Calculated properties

K2NiF4-type NiLa2O4; DFT (r2SCAN); cell volume V (Z = 2): 187.7 Å³; volume per atom: 13.41 Å³
TiSc3Li3Te8 (space group R-3m, #166); r2SCAN+rVV10; unit cell volume (hexagonal axes, Z = 3): 1204 Å³; volume per atom: 26.75 Å³